Calculated properties

When Sr3P2S8 (P-3m1) is calculated with r²SCAN, the nearest neighbours (P–S) is 2.00 Å and the nearest neighbours (Sr–S) is 2.90 Å.

We ran r²SCAN on Nb₂ZnZr₂ (P4/mmm) and found that its volume is 19 Å³/atom.

When As₃Ca₂HfRh₄ (P-4m2) is calculated with r²SCAN, the states at the Fermi level is 0.39 per eV per atom.

We ran r²SCAN on Cu₄KS₃ (P4/mmm) and found that its rms displacement at 298 K (K, c) is 0.143 Å, its rms displacement at 298 K (K, perpendicular to c) is 0.140 Å, its rms displacement at 298 K (Cu, c) is 0.165 Å, its rms displacement at 298 K (Cu, perpendicular to c) is 0.141 Å, its rms displacement at 298 K (S, c) is 0.112 Å and its rms displacement at 298 K (S, perpendicular to c) is 0.107 Å.

When SrPtIn4 (Cmcm) is calculated with r²SCAN, the unscreened plasma energy of free electrons is 4.83 eV, the least unscreened plasma energy over polarisations is 3.92 eV, the lowest plasmon is 11.42 eV, the plasmonic quality −ε1/ε2 at 633 nm is 0.63, the sunlight absorbed by an opaque piece is 31 % and the daylight through a 10 nm film is 24 %.

We ran r2SCAN+rVV10 on C10H8Cl4N2Re (Pc) and found that its energy of formation is -0.2 eV/atom.

We ran r2SCAN+rVV10 on CrCsP₂S₂Se₅ (C2) and found that its energy of formation is -0.6 eV/atom.

When neutral Co_Al in Al₂Co₂IrMn₂Rh (P-4m2) (32-atom supercell, referenced to the pure elements) is calculated with PET-OMat-S (machine-learned potential), the defect formation energy is 2.4 eV.